Computed values

crystal  symmetry  functional  result
PbTaSe2  P-6m2  rev-vdW-DF2  volume of the unit cell (4 atoms) 97.56 Å³; volume per atom 24.39 Å³
Sb4Se3Te3  Pm  PBE+D3(BJ)  cell volume V 288.9 Å³; number of atoms in the cell 10
HfTiTa2Si8  Pm  GGA-PBE  cell volume 182.6 Å³; number of formula units Z 1
α-Na3PS4  -  revTPSS  volume of the conventional unit cell 344.3 Å³; number of formula units Z 2
Sr7CrTi6Ir2O24  Cm  HSE06  cell volume (Z = 2) 954.4 Å³
BaSr2NiO4  C2/c  MACE-MPA-0+D3(BJ) (machine-learned potential)  unit cell volume (32 atoms) 532.2 Å³
ordered Hf0.8Ti0.2C  I4/m  r²SCAN  cell volume (20 atoms) 241.2 Å³
HfNbTe  P4/nmm  r2SCAN+rVV10  unit cell volume (6 atoms) 138.7 Å³; volume per atom 23.12 Å³
CeTiGe  P4/nmm  MACE-MPA-0 (machine-learned potential)  volume of the unit cell 130.5 Å³; number of atoms in the cell 6; volume per atom 21.75 Å³
ordered V5Ge1.5Si1.5  Fmm2  r²SCAN  unit cell volume (64 atoms) 855.0 Å³
CrI3  P3112  MACE-MPA-0+D3(BJ) (machine-learned potential)  volume of the conventional unit cell 795.6 Å³; number of atoms in the cell 24
NaAgSe  P4/nmm  r²SCAN  unit-cell volume (Z = 2) 129.5 Å³